Formula	Symmetry	Functional	Remark	Result
NaSnF$_3$ (sodium tin fluoride)	No. 161	HSE06+D3	-	cell volume V (hexagonal axes) 493.8 Å³; number of formula units Z 6; volume per atom 16.46 Å³
Ca(OH)2	P-3m1	DFT-r2SCAN	-	unit cell volume 53.80 Å³; number of atoms in the cell 5; volume per atom 10.76 Å³
RaCdSbP	No. 129	DFT-PBE	-	volume of the unit cell 243.1 Å³; number of atoms in the cell 8
TiSn$_{24}$Ge$_7$O$_{40}$	No. 1	HSEsol	-	volume of the conventional unit cell (72 atoms) 1151 Å³
TiO$_2$ (titanium oxide)	No. 72	DFT-r2SCAN	-	unit cell volume (36 atoms) 635.5 Å³; volume per atom 17.65 Å³
Ge2As	R-3m	rev-vdW-DF2	-	unit cell volume (hexagonal axes) 420.1 Å³; number of atoms in the cell 18
intermetallic TaAg$_8$	No. 139	SevenNet-0 (machine-learned potential)	-	volume of the conventional unit cell (18 atoms) 320.3 Å³
RbNaTiO$_3$ (rubidium sodium titanium oxide)	No. 63	r2SCAN+rVV10	-	unit cell volume (Z = 4) 351.6 Å³; volume per atom 14.65 Å³
BaPt$_2$Sb$_2$ (barium platinum antimonide)	No. 139	DFT-PBEsol	-	cell volume V (Z = 2) 246.2 Å³
intermetallic Ag$_2$Cu	No. 139	TM	-	unit cell volume (Z = 2) 89.94 Å³; volume per atom 14.99 Å³
Cu$_3$VS$_3$ (copper vanadium sulfide)	No. 35	r2SCAN+rVV10	-	unit cell volume 2477 Å³; number of formula units Z 20; volume per atom 17.69 Å³
LaSc$_4$P$_4$As	No. 44	DFT-r2SCAN	-	unit-cell volume (Z = 2) 420.7 Å³
BeHg2O3	Imm2	DFT-PBEsol	-	conventional cell volume (12 atoms) 153.5 Å³; volume per atom 12.79 Å³
intermetallic AuSn$_2$Bi	No. 11	DFT-r2SCAN	doubtful: it relaxed to a cell whose proportions differ from the given one's by over 8%	volume of the conventional unit cell 207.1 Å³; number of atoms in the cell 8; volume per atom 25.89 Å³
Zr4AgGa	I422	DFT-r2SCAN	-	cell volume V (12 atoms) 249.4 Å³
LiMgHf$_2$B$_5$ (lithium magnesium hafnium boride)	No. 164	DFT-r2SCAN	-	volume of the conventional unit cell 211.9 Å³; number of atoms in the cell 18; volume per atom 11.77 Å³